Computed values

r2SCAN meta-GGA run on tetragonal lithium metaborate finished: unit cell volume = 114.1 Å³, number of atoms in the cell = 16, volume per atom = 7.130 Å³
SevenNet-0 (machine-learned potential) run on LaIrSi₃ (I4mm) finished: volume of the conventional unit cell (Z = 2) = 183.7 Å³
GGA-PBE run on aluminum oxybromide (Pmmn) finished: volume of the unit cell = 114.5 Å³, number of formula units Z = 2, volume per atom = 19.08 Å³
GGA-PBEsol run on Ir₃Al₄ (C2/m) finished: volume of the conventional unit cell (Z = 2) = 207.0 Å³, volume per atom = 14.79 Å³
TPSS run on RbCd₄Bi₃ (P4/mmm) finished: cell volume (8 atoms) = 267.5 Å³, volume per atom = 33.43 Å³
PET-MAD-S 1.6 (machine-learned potential) run on In₅GaP₃As₃ (Cm) finished: volume of the conventional unit cell = 626.7 Å³, number of atoms in the cell = 24, volume per atom = 26.11 Å³
r2SCAN meta-GGA run on MgB10H8 (C2/c) finished: unit cell volume = 1043 Å³, number of formula units Z = 4
r2SCAN meta-GGA run on ThRu (Cmcm) finished: cell volume V (Z = 4) = 178.5 Å³
r2SCAN+D3(BJ) run on pyrochlore lutetium hafnate (Fd3̄m) finished: unit-cell volume (Z = 8) = 1105 Å³, volume per atom = 12.55 Å³
r2SCAN meta-GGA run on Ta4Cu3 (P6/mmm) finished: unit cell volume = 106.0 Å³, number of formula units Z = 1
DFT-LDA run on Zn2SiO4 (I-42d) finished: conventional cell volume = 303.5 Å³, number of formula units Z = 4
GGA-PBEsol run on Fe₅CoNi₆ (Immm) finished: volume of the unit cell = 257.3 Å³, number of atoms in the cell = 24, volume per atom = 10.72 Å³